Computed values

At the r2SCAN+rVV10 level, K4Au2BiSb (Amm2) shows an E above hull of 1 meV/atom, a cohesive energy of 2.62 eV per atom, a ρ of 5.45 g/cc and a formation enthalpy with spin-orbit coupling of -0.519 eV per atom.

According to DFT-PBEsol, ordered TiS0.5Se0.5Te (R3m) (remark: doubtful: the gap is so narrow that the bands may be crossed or inverted) has a calculated band gap of 0.1 eV.

According to HSE06 with spin–orbit coupling, mobile electrons in ordered CdGe0.5Si0.5P2 (I-4) has a maximum PF/τ at 300 K of 15 ×10¹⁰ W/(m K² s), a maximum PF/τ at 600 K of 40 ×10¹⁰ W/(m K² s) and a maximum PF/τ at 900 K of 66 ×10¹⁰ W/(m K² s).

According to RPA@r2SCAN, Li2AgF3 (P-3m1) has an enthalpy of formation of -2.4 eV per atom.

According to DFT-r2SCAN, SrAu2Zn6 (P4/mmm) has a density of states at the Fermi level with spin-orbit coupling of 0.28 per eV per atom.

According to DFT-r2SCAN, Li2HgP4O12 (P2_1/c) has an E above hull of 0.0 meV/atom, a cohesive energy of 4.89 eV per atom, a ρ of 3.88 g/cc and a formation enthalpy with spin-orbit coupling of -2.191 eV per atom.

At the r2SCAN+rVV10 with HSE06 band edges level, a V_{Zn} center in ZnAlSbTe (R3m) (Δμ at the growth limit of lowest defect ΔHf) (remark: further charges may be stable) shows a formation energy in the -1 charge state with the Fermi level at the valence band maximum of 1.81 eV and a formation energy in the -2 charge state with the Fermi level at the valence band maximum of 2.60 eV.

According to DFT-r2SCAN, HfWB2 (Amm2) has a ρλ along the worst axis of 37.5 ×10⁻¹⁶ Ω m².

According to DFT-r2SCAN, HgMnGa4S8 (P-4) has an in-plane electron effective mass m*ab of 0.28 m₀ and an electron effective mass along the c axis of 0.32 m₀.

According to PBEsol+DMFT at 600 K with J = 0.2 eV and a fixed double counting, paramagnetic, In2Ti2VS6 (P-31m) (j: 0.2, double counting: fixed, bands: pbesol, kelvin: 600) has a DMFT spectral gap in the paramagnetic state of 0.0 eV, a m*/m_DFT from DMFT of 1.75, a linear specific-heat coefficient γ (DMFT, per f.u.) of 46.9 mJ/(mol K²), a largest screened local moment along one axis from paramagnetic DMFT of 1.04 μ_B and a largest instantaneous local magnetic moment along one axis from DMFT of 1.86 μ_B.

At the DFT-r2SCAN level, Li3CdZn2In3As3P3 (Pmm2) shows an electronic part of the relative permittivity at the r²SCAN level of 10.98.

At the DFT-HSE06 level, a Si_{Al} center in strontium thioaluminate (SrAl2S4) (Fddd) (site multiplicity 32, Wyckoff letter h, frac. coords 0.12 0.26 0.75) (remark: further charges may be stable) shows an E(+1/-1) - E_VBM of 3.53 eV, an E_CBM - E(+1/-1) of 1.28 eV, an E(-1/-3) - E_VBM of 4.71 eV and an E_CBM - E(-1/-3) of 0.10 eV.

According to DFT-r2SCAN, Ru2AlSn (Fm-3m) has a CIELAB lightness L* of 70, a CIELAB a* of -4, a b* value of -4 and a chroma (C*ab) of 5.

According to PET-OMat-S (machine-learned potential), Ta3Sc2Zn (P4/mmm) has a lowest optical phonon frequency at Γ (imaginary shown as negative) of 48.00 cm^-1.

At the Stillinger-Weber (force field) level, ZnCd2Se3 (P3m1) (remark: without LO-TO splitting) shows an ω_max(Γ) of 314 cm^-1.

At the DFT-r2SCAN level, BaPd2Sn2 (P2_1/m) shows a reflectance at 450 nm of 39 %, a reflectance at 550 nm of 64 %, a reflectance at 633 nm of 68 % and a reflectance at 650 nm of 69 %.